crystal & space group & method & calculated smallest direct band-gap energy Eg,dir [eV] & bandgap calculated with spin–orbit coupling (SOC) [eV] \\
\hline
monoclinic VMgTl₂Cl₆ & P2₁/c & r2SCAN+U & 2.92 & 2.83 \\